First-principles data

r²SCAN + spin-orbit coupling gives conduction-band electrons in AuBaLaSTe$_{2}$ [Cmcm] (remark: The undoped crystal's own electrons and holes change the coefficient by 10 μV/K or more up to 10¹⁸ per cm³ at 900 K, and the second set's often at heavier doping and lower temperature too. Those values hang on the gap, and on giving electrons and holes the same relaxation time. r2SCAN usually makes a gap too narrow) a S (600 K, doping 1e+18 cm⁻³) of -554 uV/K, a S (600 K, doping 1e+19 cm⁻³) of -359 uV/K, a S (600 K, doping 1e+20 cm⁻³) of -184 uV/K and a S (600 K, doping 1e+21 cm⁻³) of -61 uV/K.

r2SCAN gives BeC$_{2}$Th$_{2}$ [I4/mmm] an average Bader charge of Th of 1.82 e, an average Bader charge of Be of 1.40 e and an average Bader charge of C of -2.52 e.